Ti2In5 on InGaAs2(001)
functional: r²SCAN with HSE06 band edges
remark: this method failed its lab check
hole barrier: 0.60 eV